Calculated properties

Within r2SCAN+rVV10, NbON (P4/nmm) is found to have a volume of the unit cell (Z = 2) of 70.44 Å³ and a volume per atom of 11.74 Å³.
Au2AsPO8 (P-4) was studied in MACE-MPA-0 (machine-learned potential), where its cell volume (Z = 1) equals 169.1 Å³.